Fe6Ti4O15 (iron titanium oxide) [P-1] by derived from displacements and Berry phases for the dielectric response (r2SCAN+U) => mean polar phonon frequency 263 1/cm